Calculated properties

Q: What does PBEsol give for cuprite (Cu2O) (+1% biaxial strain parallel to (001))?
A: The lowest optical phonon at the zone centre (negative if imaginary) is 64.12 cm⁻¹.

Q: What does r2SCAN with the coupling to phonons give for HRh3Y (space group Pm-3m, no. 221)?
A: The Sommerfeld coefficient γ in r2SCAN is 11.57 mJ/(mol K²).